r²SCAN+U gives BiCrGeO5 (P-1) an elastic constant (C45) of 13.5 GPa, an elastic constant (C46) of 11.1 GPa and an elastic constant (C56) of 10.5 GPa.

r²SCAN predicts that La3Ru2In3 (C2/m) has an elastic constant (C46) of -1.5 GPa.

r²SCAN+rVV10 predicts that Ti3Sn5S12 (Pm) has an elastic constant (C46) of -1.9 GPa.

r²SCAN predicts that Zr2Fe3Ni (R-3m) has an elastic constant (C11) of 237 GPa, an elastic constant (C12) of 97.0 GPa, an elastic constant (C13) of 83.3 GPa, an elastic constant (C33) of 284 GPa, an elastic constant (C44) of 67.1 GPa and an elastic constant (C14) of 1.3 GPa.

r²SCAN predicts that ScMgAl (P63/mmc) has an elastic constant (C11) of 142 GPa, an elastic constant (C12) of 37.0 GPa, an elastic constant (C13) of 30.8 GPa, an elastic constant (C33) of 122 GPa and an elastic constant (C44) of 53.0 GPa.

r²SCAN gives K2TeO3 (P-3) an elastic constant (C11) of 55.8 GPa, an elastic constant (C12) of 23.9 GPa, an elastic constant (C13) of 12.1 GPa, an elastic constant (C33) of 43.3 GPa, an elastic constant (C44) of 12.7 GPa and an elastic constant (C14) of -1.5 GPa.

r²SCAN gives Y2Mn2Ge2C (C2/m) an elastic constant (C11) of 181 GPa, an elastic constant (C12) of 60.6 GPa, an elastic constant (C13) of 32.3 GPa, an elastic constant (C22) of 155 GPa, an elastic constant (C23) of 90.1 GPa and an elastic constant (C33) of 160 GPa.

r²SCAN predicts that Nd3Si2S8I (C2/c) has an elastic constant (C11) of 85.3 GPa, an elastic constant (C12) of 38.1 GPa, an elastic constant (C13) of 30.9 GPa, an elastic constant (C22) of 80.4 GPa, an elastic constant (C23) of 45.6 GPa and an elastic constant (C33) of 95.8 GPa.

r²SCAN+rVV10 gives ZrTeS (C2/m) an elastic constant (C44) of 32.6 GPa, an elastic constant (C55) of 16.4 GPa, an elastic constant (C66) of 15.9 GPa, an elastic constant (C15) of 0.3 GPa, an elastic constant (C25) of -5.3 GPa and an elastic constant (C35) of -22.2 GPa.

r²SCAN predicts that Mn2P3 (C2/m) has an elastic constant (C11) of 232 GPa, an elastic constant (C12) of 34.7 GPa, an elastic constant (C13) of -14.3 GPa, an elastic constant (C22) of 157 GPa, an elastic constant (C23) of 9.9 GPa and an elastic constant (C33) of 235 GPa.

r²SCAN predicts that Ca2MgRh4Ga3 (P-4m2) has an elastic constant (C11) of 148 GPa, an elastic constant (C12) of 69.3 GPa, an elastic constant (C13) of 91.7 GPa, an elastic constant (C33) of 145 GPa, an elastic constant (C44) of 27.9 GPa and an elastic constant (C66) of 41.3 GPa.

r²SCAN predicts that Ba4Mg3Ag2 (C2/m) has an elastic constant (C11) of 19.5 GPa, an elastic constant (C12) of 17.3 GPa, an elastic constant (C13) of 9.3 GPa, an elastic constant (C22) of 27.9 GPa, an elastic constant (C23) of 11.5 GPa and an elastic constant (C33) of 25.8 GPa.

r²SCAN predicts that K3Ti(O2)2F3 (Cmcm) has an elastic constant (C11) of 67.9 GPa, an elastic constant (C12) of 16.7 GPa, an elastic constant (C13) of 29.9 GPa, an elastic constant (C22) of 67.9 GPa, an elastic constant (C23) of 23.6 GPa and an elastic constant (C33) of 89.8 GPa.

r²SCAN predicts that NiAlSi (F-43m) has an elastic constant (C11) of 230 GPa, an elastic constant (C12) of 116 GPa and an elastic constant (C44) of 79.2 GPa.

r²SCAN predicts that LaP3O9·3H2O (P-6) has an elastic constant (C11) of 63.8 GPa, an elastic constant (C12) of 9.1 GPa, an elastic constant (C13) of 40.7 GPa, an elastic constant (C33) of 145 GPa and an elastic constant (C44) of 13.1 GPa.

r²SCAN+rVV10 predicts that Ba3Ag2Sb4 (C2/m) has an elastic constant (C11) of 59.8 GPa, an elastic constant (C12) of 32.9 GPa, an elastic constant (C13) of 13.7 GPa, an elastic constant (C22) of 94.1 GPa, an elastic constant (C23) of 32.3 GPa and an elastic constant (C33) of 66.1 GPa.